Computed values

At the r2SCAN+U+rVV10 level, RbVBr5 (space group Imm2) shows a closest V–Br contact distance of 2.34 Å and a closest Rb–Br contact distance of 3.32 Å.
At the r²SCAN level, trigonal TiTlCsF6 (space group P312, trigonal) shows a closest Ti–F contact distance of 1.88 Å, a closest Tl–F contact distance of 2.73 Å and a closest Cs–F contact distance of 3.04 Å.
At the r2SCAN+U level, BaMn3(P2O7)2 (space group P21/c) shows a closest P–O contact distance of 1.51 Å, a closest Mn–O contact distance of 2.16 Å and a closest Ba–O contact distance of 2.72 Å.
At the r2SCAN+U level, tetragonal VZnMg30O32 (space group P4/mmm, tetragonal) shows a closest Mg–O contact distance of 2.07 Å, a closest Zn–O contact distance of 2.13 Å and a closest V–O contact distance of 2.14 Å.
According to r²SCAN, orthorhombic InIrCa3 (space group Fmmm, orthorhombic) has a shortest In–In distance of 2.79 Å and a closest Ca–Ir contact distance of 2.88 Å.
According to r²SCAN, LiPt2 (space group Fd-3m) has a shortest Pt–Pt distance of 2.61 Å and a closest Li–Pt contact distance of 3.06 Å.
According to r²SCAN, cubic Zn2NiZr (space group F-43m, cubic) has a closest Ni–Zn contact distance of 2.67 Å, a closest Zr–Ni contact distance of 2.67 Å and a closest Zr–Zn contact distance of 2.67 Å.
According to r2SCAN+rVV10, monoclinic C16H12Cl2OS (space group P21, monoclinic) has a closest C–H contact distance of 1.08 Å, a closest C–O contact distance of 1.23 Å, a shortest C–C distance of 1.35 Å, a closest C–Cl contact distance of 1.74 Å and a closest C–S contact distance of 1.74 Å.
At the r²SCAN level, tetragonal RuCaSb (space group P4/nmm, tetragonal) shows a closest Ru–Sb contact distance of 2.65 Å and a closest Ca–Ru contact distance of 3.08 Å.
According to r²SCAN, rhombohedral Ga15In2Mg2 (space group R-3m, rhombohedral) has a shortest Ga–Ga distance of 2.58 Å, a closest Mg–Ga contact distance of 2.82 Å and a closest In–Ga contact distance of 2.91 Å.
At the r²SCAN level, La4Ni2Pd (space group Cc) shows a closest La–Ni contact distance of 2.74 Å and a closest La–Pd contact distance of 2.84 Å.
According to r2SCAN+rVV10, tetragonal CaRb2I2Br2 (space group I4/mmm, tetragonal) has a closest Ca–Br contact distance of 2.79 Å, a closest Ca–I contact distance of 3.10 Å and a closest Rb–I contact distance of 3.61 Å.
According to r²SCAN, tetragonal Ga5Zn3La2 (space group P-4m2, tetragonal) has a closest Zn–Ga contact distance of 2.46 Å, a shortest Zn–Zn distance of 2.54 Å, a shortest Ga–Ga distance of 2.61 Å and a closest La–Ga contact distance of 3.29 Å.
At the r²SCAN level, monoclinic Cu3RhY3 (space group C2/m, monoclinic) shows a closest Rh–Cu contact distance of 2.52 Å, a shortest Cu–Cu distance of 2.55 Å, a closest Y–Rh contact distance of 2.85 Å and a closest Y–Cu contact distance of 2.86 Å.
At the r2SCAN+U level, trigonal OsNiAcO6 (space group P312, trigonal) shows a closest Os–O contact distance of 1.88 Å, a closest Ni–O contact distance of 2.02 Å and a closest Ac–O contact distance of 2.53 Å.
At the r²SCAN level, monoclinic UMn2Li3Se6 (space group C2/m, monoclinic) shows a closest Mn–Se contact distance of 2.72 Å, a closest Li–Se contact distance of 2.75 Å and a closest U–Se contact distance of 2.76 Å.